Simulation summary

Nb<sub>2</sub>Ge in Cmce by r²SCAN -> enthalpy of formation -0.43 eV atom⁻¹